First-principles data

With GGA-PBEsol, we obtain for cadmium zirconium oxide (Cd$_2$ZrO$_4$) in No. 74 a unit-cell volume (28 atoms) of 395.1 Å³.
With r²SCAN, we obtain for scandium rhodium telluride (ScRhTe) in No. 186 a unit-cell volume of 615.6 Å³ and a number of formula units Z of 10.
With r²SCAN, we obtain for cesium lithium manganese oxide (Cs$_2$LiMnO$_4$) in No. 36 a unit-cell volume of 592.6 Å³ and a number of formula units Z of 4.
With GGA-PBE, we obtain for hafnium titanium selenide (Hf$_2$TiSe$_6$) in No. 71 a unit-cell volume (Z = 2) of 408.1 Å³.
Calculations on Ti2SF in P63/mmc with GGA-PBE yield a unit-cell volume (8 atoms) of 110.2 Å³.
With MACE-MPA-0 (machine-learned potential), we obtain for tin mercury sulfide (SnHgS$_2$) in No. 166 a unit-cell volume (hexagonal axes) of 275.8 Å³, a number of formula units Z of 3 and a volume per atom of 22.99 Å³.
With SevenNet-0 (machine-learned potential), we obtain for hafnium oxide (HfO$_2$) in No. 87 (remark: doubtful) a unit-cell volume of 353.3 Å³ and a number of formula units Z of 8.
With PET-OMAD-S (machine-learned potential), we obtain for molybdenum niobium nitride (Mo$_3$NbN$_4$) in No. 139 a unit-cell volume of 161.0 Å³, a number of formula units Z of 2 and a volume per atom of 10.06 Å³.
Calculations on barium bismuth oxide (Ba$_8$Bi$_{10}$O$_{27}$) in No. 148 with r²SCAN yield a unit-cell volume (hexagonal axes, Z = 3) of 2249 Å³.
Calculations on Ac$_2$MgN$_4$Si in No. 152 with r²SCAN yield a unit-cell volume of 379.7 Å³, a number of formula units Z of 3 and a volume per atom of 15.82 Å³.
With r²SCAN, we obtain for AlAsGa$_3$N$_3$ in No. 8 a unit-cell volume of 218.3 Å³ and a number of formula units Z of 2.
With PBE+D3(BJ), we obtain for BiSbSe$_2$Te in No. 160 a unit-cell volume (hexagonal axes) of 433.3 Å³, a number of formula units Z of 3 and a volume per atom of 28.89 Å³.
Calculations on pyrochlore O$_3$PbSn with DFT-LDA yield a unit-cell volume of 1167 Å³, a number of atoms in the cell of 80 and a volume per atom of 14.58 Å³.
Calculations on TaMo3S7Se in Cm with rVV10 yield a unit-cell volume (Z = 2) of 461.3 Å³ and a volume per atom of 19.22 Å³.
Calculations on mercury telluride (HgTe) in No. 194 with optPBE-vdW yield a unit-cell volume (Z = 2) of 150.6 Å³.
Calculations on CuN$_2$O$_8$Sr$_2$ in No. 12 with HSE yield a unit-cell volume of 336.4 Å³ and a number of formula units Z of 2.